Computed values

Pd<sub>6</sub>Sn<sub>2</sub>P (P31m), neutral interstitial C, 27-site supercell by r²SCAN+D3(BJ)-ATM+SOC → electronic density of states near the Fermi level (within about 0.4 eV) 0.333 states/eV per atom
KZnAsO<sub>4</sub> (I-4) by HSE06 hybrid DFT → calculated lowest direct bandgap 5.43 eV